Computed values

At the an independent-particle absorption spectrum (r2SCAN+rVV10, shifted to HSE06's gap) level, cubic Ba2ScVO6 [No. 225] (gap: HSE06, wavelength: 589, thickness: 500) shows an Abbe number of 9.5.